crystal, symmetry, case, theory, remark, result
Sr5Bi2O2, P4/mmm, conduction-band electrons, r2SCAN with spin–orbit coupling, "The undoped crystal's own electrons and holes change the coefficient by 10 μV/K or more up to 10¹⁸ per cm³ at 600 K and up to 10¹⁹ at 900 K, and the second set's often at heavier doping and lower temperature too. Those values hang on the gap, and on giving electrons and holes the same relaxation time. r2SCAN usually makes a gap too narrow. HSE06 gives these bands a gap of 0.63 eV", (S²σ/τ)_max at T = 300 K 3.2 ×10¹⁰ W/(m K² s); (S²σ/τ)_max at T = 600 K 8.4 ×10¹⁰ W/(m K² s); (S²σ/τ)_max at T = 900 K 15 ×10¹⁰ W/(m K² s)
BaIn2, Imma, conduction-band electrons, HSE06 with spin–orbit coupling, -, (S²σ/τ)_max at T = 300 K 0.11 ×10¹⁰ W/(m K² s); (S²σ/τ)_max at T = 600 K 0.89 ×10¹⁰ W/(m K² s); (S²σ/τ)_max at T = 900 K 3.1 ×10¹⁰ W/(m K² s)
Sr2AlSiP, P21/m, p-type transport, r2SCAN with spin–orbit coupling, "The undoped crystal's own electrons and holes change the coefficient by 10 μV/K or more up to 10¹⁸ per cm³ at 600 K and up to 10¹⁹ at 900 K, and the second set's often at heavier doping and lower temperature too. Those values hang on the gap, and on giving electrons and holes the same relaxation time. r2SCAN usually makes a gap too narrow. HSE06 gives these bands a gap of 0.73 eV", (S²σ/τ)_max at T = 300 K 5.9 ×10¹⁰ W/(m K² s); (S²σ/τ)_max at T = 600 K 16 ×10¹⁰ W/(m K² s); (S²σ/τ)_max at T = 900 K 23 ×10¹⁰ W/(m K² s)
AgRhSe2, R-3m, p-type transport, HSE06 with spin–orbit coupling, -, (S²σ/τ)_max at T = 300 K 4.0 ×10¹⁰ W/(m K² s); (S²σ/τ)_max at T = 600 K 13 ×10¹⁰ W/(m K² s); (S²σ/τ)_max at T = 900 K 25 ×10¹⁰ W/(m K² s)
Sr2NbO3N, Cmcm, p-type transport, r2SCAN with spin–orbit coupling, "The undoped crystal's own electrons and holes change the coefficient by 10 μV/K or more up to 10¹⁸ per cm³ at 900 K, and the second set's often at heavier doping and lower temperature too. Those values hang on the gap, and on giving electrons and holes the same relaxation time. r2SCAN usually makes a gap too narrow. HSE06 gives these bands a gap of 1.52 eV", (S²σ/τ)_max at T = 300 K 10 ×10¹⁰ W/(m K² s); (S²σ/τ)_max at T = 600 K 18 ×10¹⁰ W/(m K² s); (S²σ/τ)_max at T = 900 K 26 ×10¹⁰ W/(m K² s)
C9H6O7Sr, P-1, holes, r2SCAN with spin–orbit coupling, "The holes are so heavy that they may hop rather than move in bands, which the calculation assumes", (S²σ/τ)_max at T = 300 K 6.0 ×10¹⁰ W/(m K² s); (S²σ/τ)_max at T = 600 K 6.3 ×10¹⁰ W/(m K² s); (S²σ/τ)_max at T = 900 K 5.5 ×10¹⁰ W/(m K² s)
MgZnTeSe, R3m, conduction-band electrons, r2SCAN with spin–orbit coupling, -, peak thermoelectric power factor per relaxation time at 300 K for a thermopower magnitude of 100 μV/K or more 1.6 ×10¹⁰ W/(m K² s); peak thermoelectric power factor per relaxation time at 600 K for a thermopower magnitude of 100 μV/K or more 17 ×10¹⁰ W/(m K² s)
InGaAs2, I-42d, electrons, r2SCAN with spin–orbit coupling, "The undoped crystal's own electrons and holes change the coefficient by 10 μV/K or more up to 10¹⁸ per cm³ at 900 K, and the second set's often at heavier doping and lower temperature too. Those values hang on the gap, and on giving electrons and holes the same relaxation time. r2SCAN usually makes a gap too narrow. HSE06 gives these bands a gap of 0.80 eV", peak thermoelectric power factor per relaxation time at 600 K for a thermopower magnitude of 100 μV/K or more 1.9 ×10¹⁰ W/(m K² s); peak thermoelectric power factor per relaxation time at 900 K for a thermopower magnitude of 100 μV/K or more 4.4 ×10¹⁰ W/(m K² s)
Ba2Sc2(B2O5)(BO3)2, C2/c, conduction-band electrons, HSE06 with spin–orbit coupling, -, (S²σ/τ)_max at T = 300 K 9.3 ×10¹⁰ W/(m K² s); (S²σ/τ)_max at T = 600 K 14 ×10¹⁰ W/(m K² s); (S²σ/τ)_max at T = 900 K 18 ×10¹⁰ W/(m K² s)
β-Rb2C2O4, -, p-type transport, r2SCAN with spin–orbit coupling, "The holes are so heavy that they may hop rather than move in bands, which the calculation assumes", (S²σ/τ)_max at T = 300 K 11 ×10¹⁰ W/(m K² s); (S²σ/τ)_max at T = 600 K 11 ×10¹⁰ W/(m K² s); (S²σ/τ)_max at T = 900 K 9.2 ×10¹⁰ W/(m K² s)
ordered Mg0.75Hg0.25S, Pmn21, p-type transport, HSE06 with spin–orbit coupling, -, (S²σ/τ)_max at T = 300 K 13 ×10¹⁰ W/(m K² s); (S²σ/τ)_max at T = 600 K 30 ×10¹⁰ W/(m K² s); (S²σ/τ)_max at T = 900 K 39 ×10¹⁰ W/(m K² s)
Mg2ScSbO6, R3, p-type transport, r2SCAN with spin–orbit coupling, -, (S²σ/τ)_max at T = 300 K 23 ×10¹⁰ W/(m K² s); (S²σ/τ)_max at T = 600 K 27 ×10¹⁰ W/(m K² s); (S²σ/τ)_max at T = 900 K 26 ×10¹⁰ W/(m K² s)
NaSi3BO8, P-1, holes, r2SCAN with spin–orbit coupling, "The holes are so heavy that they may hop rather than move in bands, which the calculation assumes", (S²σ/τ)_max at T = 300 K 2.9 ×10¹⁰ W/(m K² s); (S²σ/τ)_max at T = 600 K 3.5 ×10¹⁰ W/(m K² s); (S²σ/τ)_max at T = 900 K 4.5 ×10¹⁰ W/(m K² s)
Ba2Ag2AsP, P-6m2, p-type transport, r2SCAN with spin–orbit coupling, "The undoped crystal's own electrons and holes change the coefficient by 10 μV/K or more up to 10¹⁸ per cm³ at 600 K and up to 10¹⁹ at 900 K, and the second set's often at heavier doping and lower temperature too. Those values hang on the gap, and on giving electrons and holes the same relaxation time. r2SCAN usually makes a gap too narrow. HSE06 gives these bands a gap of 0.74 eV", (S²σ/τ)_max at T = 300 K 5.2 ×10¹⁰ W/(m K² s); (S²σ/τ)_max at T = 600 K 15 ×10¹⁰ W/(m K² s); (S²σ/τ)_max at T = 900 K 24 ×10¹⁰ W/(m K² s)
Sc3IrC4, C2/m, p-type transport, r2SCAN with spin–orbit coupling, "The undoped crystal's own electrons and holes change the coefficient by 10 μV/K or more up to 10²¹ per cm³ at 300 K, up to 10²¹ at 600 K and up to 10²¹ at 900 K, and the second set's often at heavier doping and lower temperature too. Those values hang on the overlap, and on giving electrons and holes the same relaxation time. r2SCAN can close a real gap", (S²σ/τ)_max at T = 300 K 7.0 ×10¹⁰ W/(m K² s); (S²σ/τ)_max at T = 600 K 12 ×10¹⁰ W/(m K² s); (S²σ/τ)_max at T = 900 K 12 ×10¹⁰ W/(m K² s)
Cu2WTe4, I-42m, p-type transport, r2SCAN with spin–orbit coupling, "The undoped crystal's own electrons and holes change the coefficient by 10 μV/K or more up to 10¹⁸ per cm³ at 600 K and up to 10¹⁹ at 900 K, and the second set's often at heavier doping and lower temperature too. Those values hang on the gap, and on giving electrons and holes the same relaxation time. r2SCAN usually makes a gap too narrow. HSE06 gives these bands a gap of 0.95 eV", (S²σ/τ)_max at T = 300 K 7.3 ×10¹⁰ W/(m K² s); (S²σ/τ)_max at T = 600 K 19 ×10¹⁰ W/(m K² s); (S²σ/τ)_max at T = 900 K 34 ×10¹⁰ W/(m K² s)
Au2S, Pn-3m, conduction-band electrons, HSE06 with spin–orbit coupling, -, (S²σ/τ)_max at T = 300 K 11 ×10¹⁰ W/(m K² s); (S²σ/τ)_max at T = 600 K 37 ×10¹⁰ W/(m K² s); (S²σ/τ)_max at T = 900 K 70 ×10¹⁰ W/(m K² s)
C7H2Ag2O6, C2/c, p-type transport, HSE06 with spin–orbit coupling, -, (S²σ/τ)_max at T = 300 K 4.6 ×10¹⁰ W/(m K² s); (S²σ/τ)_max at T = 600 K 8.4 ×10¹⁰ W/(m K² s); (S²σ/τ)_max at T = 900 K 11 ×10¹⁰ W/(m K² s)
BaSr3Ti4O12, I4mm, electrons, HSE06 with spin–orbit coupling, -, (S²σ/τ)_max at T = 300 K 11 ×10¹⁰ W/(m K² s); (S²σ/τ)_max at T = 600 K 39 ×10¹⁰ W/(m K² s); (S²σ/τ)_max at T = 900 K 73 ×10¹⁰ W/(m K² s)
β-SnB4O7, -, p-type transport, HSE06 with spin–orbit coupling, -, (S²σ/τ)_max at T = 300 K 5.5 ×10¹⁰ W/(m K² s); (S²σ/τ)_max at T = 600 K 18 ×10¹⁰ W/(m K² s); (S²σ/τ)_max at T = 900 K 32 ×10¹⁰ W/(m K² s)
KNaS, Pnma, p-type transport, HSE06 with spin–orbit coupling, -, (S²σ/τ)_max at T = 300 K 9.6 ×10¹⁰ W/(m K² s); (S²σ/τ)_max at T = 600 K 19 ×10¹⁰ W/(m K² s); (S²σ/τ)_max at T = 900 K 24 ×10¹⁰ W/(m K² s)
AgCuZnSiTe4, I-4, conduction-band electrons, r2SCAN with spin–orbit coupling, "The undoped crystal's own electrons and holes change the coefficient by 10 μV/K or more up to 10¹⁸ per cm³ at 600 K and up to 10¹⁹ at 900 K, and the second set's often at heavier doping and lower temperature too. Those values hang on the gap, and on giving electrons and holes the same relaxation time. r2SCAN usually makes a gap too narrow. HSE06 gives these bands a gap of 0.79 eV", peak thermoelectric power factor per relaxation time at 600 K for a thermopower magnitude of 100 μV/K or more 15 ×10¹⁰ W/(m K² s); peak thermoelectric power factor per relaxation time at 900 K for a thermopower magnitude of 100 μV/K or more 28 ×10¹⁰ W/(m K² s)
BeZnSi2As4, I-4, electrons, HSE06 with spin–orbit coupling, -, (S²σ/τ)_max at T = 300 K 12 ×10¹⁰ W/(m K² s); (S²σ/τ)_max at T = 600 K 35 ×10¹⁰ W/(m K² s); (S²σ/τ)_max at T = 900 K 70 ×10¹⁰ W/(m K² s)
Al2Si4O10(O2), P-1, conduction-band electrons, HSE06 with spin–orbit coupling, "The electrons are so heavy that they may hop rather than move in bands, which the calculation assumes", (S²σ/τ)_max at T = 300 K 3.5 ×10¹⁰ W/(m K² s); (S²σ/τ)_max at T = 600 K 3.2 ×10¹⁰ W/(m K² s); (S²σ/τ)_max at T = 900 K 2.4 ×10¹⁰ W/(m K² s)